DFT results

With MACE-MPA-0 (machine-learned potential), we obtain for KLaHfNbO6 [F-43m] a unit cell volume (40 atoms) of 547.3 Å³. With r2SCAN+U, we obtain for ScW4O12 [C2/m, no. 12] a unit-cell volume (Z = 2) of 423.0 Å³ and a volume per atom of 12.44 Å³.